We ran HSE06 on Ba6Ca2HgSe3O18 (Immm) and found that its volume of the conventional unit cell is 827.4 Å³ and its number of atoms in the cell is 60.
When Cu₂SbSe₄ (P4̄2m) is calculated with r²SCAN, the cell volume (Z = 1) is 169.2 Å³.
When In3Al2As2P3 (Imm2) is calculated with PBEsol, the volume of the unit cell is 485.7 Å³ and the number of formula units Z is 2.
When Al₂PAs (P3m1) is calculated with LDA, the cell volume V is 253.7 Å³ and the number of formula units Z is 3.
We ran PBE on CdZn₃S₄ (P3m1) and found that its cell volume is 173.0 Å³ and its number of formula units Z is 1.
We ran PBE on RbGd₂AsS₂ (P6₃/mmc) and found that its cell volume V is 334.0 Å³ and its number of atoms in the cell is 12.
When LiV(PO4)(OH) (P-1) is calculated with r²SCAN, the unit cell volume (18 atoms) is 174.8 Å³.
When ordered W₀.₅Mo₀.₅S₂ (R3m) is calculated with PBE+D3(BJ), the volume of the unit cell (hexagonal axes, 18 atoms) is 310.8 Å³ and the volume per atom is 17.27 Å³.
We ran r²SCAN on PaRu₃B (Pm3̄m) and found that its unit-cell volume is 72.70 Å³, its number of atoms in the cell is 5 and its volume per atom is 14.54 Å³.
When MgIn₃Ga₂ (C2/m) is calculated with r²SCAN, the cell volume is 549.6 Å³ and the number of atoms in the cell is 24.
When Pt₄S₃Se₂Te₃ (P3m1) is calculated with rVV10, the cell volume V is 277.3 Å³ and the number of formula units Z is 1.
We ran r²SCAN+rVV10 on Hf₃P₄ (P4/mmm) and found that its unit-cell volume is 496.7 Å³ and its number of formula units Z is 4.
We ran HSE06 on HfZrV₂Ge₂ (I4mm) and found that its cell volume V is 198.5 Å³ and its number of formula units Z is 2.
We ran PET-OMat-S (machine-learned potential) on HgMgSeTe (Pmn2₁) and found that its unit cell volume is 253.8 Å³, its number of formula units Z is 2 and its volume per atom is 31.73 Å³.
We ran MS-B86bl on Ir₂HgGa (Fm3̄m) and found that its conventional cell volume is 246.1 Å³ and its number of atoms in the cell is 16.
We ran r²SCAN on Eu₃S₂F₄ (I4/mmm) and found that its unit cell volume (Z = 2) is 307.8 Å³ and its volume per atom is 17.10 Å³.
When Mg₂Zn₂S₂TeSe (Pm) is calculated with PBEsol, the unit-cell volume is 191.0 Å³ and the number of formula units Z is 1.
When CsRbK2CdAs2 (R3m) is calculated with PBEsol, the cell volume (hexagonal axes) is 859.9 Å³ and the number of formula units Z is 3.
When Nb5VC6 (P-3m1) is calculated with PBEsol, the cell volume V is 127.8 Å³ and the number of formula units Z is 1.
When MnFe (Pm3̄m) is calculated with PBE, the unit cell volume (2 atoms) is 22.20 Å³ and the volume per atom is 11.10 Å³.
We ran r²SCAN+D4 on Li4Cu(C6H4O3N)4(OH)·3H2O (P1) and found that its volume of the conventional unit cell is 689.8 Å³, its number of atoms in the cell is 72 and its volume per atom is 9.580 Å³.
When Heusler FeCo₂Ge is calculated with PBEsol, the unit cell volume is 180.3 Å³ and the number of atoms in the cell is 16.
We ran PBEsol on FePtNi₆ (P4/mmm) and found that its unit cell volume (8 atoms) is 89.04 Å³.
We ran PET-OMat-S (machine-learned potential) on Ga₄Al₂N₄SbP (Cm) and found that its conventional cell volume (24 atoms) is 359.7 Å³.